Calculated properties

## Au$_{2}$SnSb (Fd$\bar{3}$m, No. 227)
DFT-PBEsol results
atomic volume: 22.5 Å³ per atom

## CaPd2Ag4 (I4/mmm), neutral Pd vacancy, 28-atom cell, from the pure elements
optB86b-vdW results
remark: doubtful: it includes the strain energy of another functional's geometry
E$_{form}$: 1.54 eV

## Sr$_{2}$MgCrN$_{4}$ (Pmmn, No. 59)
r2SCAN shifted to the HSE06 gap results
computed energy difference ΔE (absorption onset minus band gap): 0.06 eV
photon energy hν at the 10 per micron onset of direct absorption: 3.01 eV
589 nm absorption coefficient due to k-conserving transitions: 1.8 per μm
maximum theoretical PV efficiency for a 0.5-micrometer-thick absorber (direct absorption only): 20.0 %

## Ru3OsGa4Al4 (P4mm)
Meep, on r2SCAN results
wire grid polarizer contrast ratio at 365 nm: 65.8 dB
WGP transmittance at 365 nm: 58 %

## Zr$_{2}$Zn$_{16}$In (R3m, No. 160)
DFT-r2SCAN results
mean Zr Bader volume: 16.8 Å3
mean Zn Bader volume: 14.7 Å3
mean In Bader volume: 20.3 Å3

## SrCrO$_{4}$ (P2$_{1}$/c, No. 14), hole-type charge carriers
HSE06+SOC results
remark: The holes are so heavy that they may hop rather than move in bands, which the calculation assumes
maximum S²σ/τ at room temperature: 7.1 ×10¹⁰ W/(m K² s)
maximum S²σ/τ at 600 K: 9.0 ×10¹⁰ W/(m K² s)
maximum S²σ/τ at 900 K: 9.4 ×10¹⁰ W/(m K² s)

## Rb$_{3}$SnF$_{7}$ (Cm, No. 8)
DFT-HSE06 results
computed minimum direct band gap: 6.62 eV
computed E$_{gap}$ with SO coupling: 6.51 eV
computed minimum direct band gap with spin-orbit coupling: 6.62 eV

## HfZr$_{2}$N (Cmc2$_{1}$, No. 36), (001) surface, N termination above HfZr
DFT-r2SCAN results
work function: 4.47 eV

## TiRh$_{6}$Al$_{5}$ (Cmmm, No. 65), neutral missing Al atom ($\mathrm{v_{Al}}$) (site 1 of 3), 36-atom supercell, elemental reference states
r2SCAN-L results
remark: doubtful: it includes the strain energy of another functional's geometry
E$_{form}$: 1.75 eV

## RaMn$_{2}$Sb$_{2}$ (I4/mmm, No. 139)
DFT-r2SCAN results
mean Mn spin magnetic moment including the spin polarization it induces: 4.61 Bohr magnetons

## cubic RuSe$_{2}$, geometry optimized with r2SCAN
B3LYP results
computed VBM–CBM gap: 1.67 eV
experiment: optical gap 1.0 eV (298 K)

## Zn$_{2}$SeS (P3m1, No. 156), (10$\bar{1}$0) surface, ZnSe termination above ZnS, from the bulk band edges
DFT-r2SCAN results
CBM depth below vacuum: 3.98 eV

## Ca6RhAu2 (P-62m)
DFT-r2SCAN results
4d-projected electron count per Rh site in the occupied bands: 9.1
mean energy of the filled rhodium 4d states measured from the Fermi level: -1.92 eV
5d-projected electron count per Au site in the occupied bands: 9.9
mean energy of the filled gold 5d states measured from the Fermi level: -4.73 eV

## La$_{2}$RhCu (P2$_{1}$/m, No. 11)
DFT-r2SCAN results
3d-projected electron count per Cu site in the occupied bands: 9.7
mean energy of the filled copper 3d states measured from the Fermi level: -3.30 eV

## L12 HfPt3 (Pm-3m), -2.25% biaxial strain in the (001) plane, other dimensions held
SG4 results
remark: without LO-TO splitting
highest Γ-point phonon frequency: 195 1/cm

## LiY (P2$_{1}$/m, No. 11)
DFT-r2SCAN results
ρ: 2.90 g/cm3
ΔE vs. competing phases: 27 meV atom⁻¹
energy of cohesion: 2.82 eV per atom
density of states at the Fermi energy: 0.66 per eV per atom

## CaIn$_{2}$O$_{4}$ (Fd$\bar{3}$m, No. 227), substitutional Sn impurity at the In site ($\mathrm{Sn_{In}}$)
DD-RSH-CAM results
(+1/0) level relative to the valence band maximum: 4.89 eV
(+1/0) level's depth below the conduction band minimum: 0.05 eV

## Ru$_{3}$PtPd$_{2}$Si$_{3}$ (Pm, No. 6), neutral missing Pt atom ($\mathrm{v_{Pt}}$), periodic cell with 36 atoms
DFT-r2SCAN results
average displacement of first-nearest-neighbor atoms away from the defect site: -0.149 angstrom
maximum change in position of a host atom: 0.327 angstrom

## CuPt-ordered InGaP2 (R3m), Mg on In's site
DD-RSH-CAM results
(0/−1) level relative to the valence band maximum: 0.04 eV
(0/−1) level's depth below the conduction band minimum: 1.52 eV

## Hg$_{3}$STe$_{2}$ (I$\bar{4}$m2, No. 119), (100) surface, t$_{film}$ = 6.7 Å
LAK results
remark: doubtful: it includes the strain energy of another functional's geometry
surface energy per unit area: 0.18 J/m²

## G-phase Hf$_{6}$Ni$_{16}$Ge$_{7}$
DFT-r2SCAN results
mean Hf Bader volume: 14.2 Å3
mean Ni Bader volume: 12.5 Å3
mean Ge Bader volume: 13.7 Å3

## (001)-oriented tetragonal ordered CdTe₀.₂₅Se₀.₂₅S₀.₅ surface (I4̄2m)
r2SCAN+rVV10 results
surface energy per unit area: 0.59 J/m²

## Ga4SSe5 (C2/m), on the lattice of In4SSe5
r2SCAN-L results
computed VBM–CBM gap: 0.00 eV

## CrF$_{3}$·9H$_{2}$O (R3, No. 146)
DFT-HSE06 results
max abs(m) in Cr atomic spheres: 2.45 Bohr magnetons

## Ba$_{2}$Se$_{3}$S (P1, No. 1)
DFT-r2SCAN results
remark: signs depend on the cell's orientation
SHG coefficient d$_{22}$: -5.04 pm/V
SHG coefficient d$_{32}$: 2.00 pm/V
SHG coefficient d$_{13}$: 1.41 pm/V
SHG coefficient d$_{12}$: -1.16 pm/V
SHG coefficient d$_{16}$: -1.15 pm/V
SHG coefficient d$_{31}$: -0.74 pm/V

## TiTa$_{5}$Ir$_{2}$ (P$\bar{4}$m2, No. 115)
DFT-r2SCAN results
T$_{c}$ assuming an effective Coulomb repulsion μ* of 0.10: 0.36 K
T$_{c}$ assuming an effective Coulomb repulsion μ* of 0.16: 0.00 K

## C$_{14}$H$_{11}$N$_{2}$NdO$_{11}$ (P$\bar{1}$, No. 2)
r2SCAN+rVV10 results
mean Bader effective charge Q$_{B}$ of N: -1.32 e
mean Bader effective charge Q$_{B}$ of H: 0.45 e
mean Bader effective charge Q$_{B}$ of Nd: 2.33 e
mean Bader effective charge Q$_{B}$ of C: 0.66 e
mean Bader effective charge Q$_{B}$ of O: -1.27 e

## Sn$_{2}$SeS$_{3}$ (Cm, No. 8)
r2SCAN+rVV10 results
elastic constant C$_{46}$: -15.1 GPa

## LaCoRh$_{2}$Ga$_{4}$ (R$\bar{3}$m, No. 166)
DFT-r2SCAN results
B$_{0}$: 114 GPa

## cubic Cs₄AcPa₃O₁₂ (Im3̄m)
DFT-r2SCAN results
density of states at the Fermi level: 0.44 per eV per atom

## Tl$_{4}$TiSe$_{4}$ (P2$_{1}$/c, No. 14)
r2SCAN+rVV10 shifted to the HSE06 gap results
long-wavelength refractive index: 2.87
high-frequency dielectric constant: 8.22
refractive index at 589 nm: 3.26
static electronic birefringence: 0.105
589 nm birefringence: 0.155
photon energy hν at the 1 per micron onset of direct absorption: 2.68 eV

## La$_{2}$Ru$_{3}$RhGe$_{4}$ (P$\bar{4}$m2, No. 115)
DFT-r2SCAN results
L* value: 74
CIELAB a* (+ red, − green): -3
CIELAB yellow-blue coordinate b*: 8
CIE 1976 a,b chroma: 9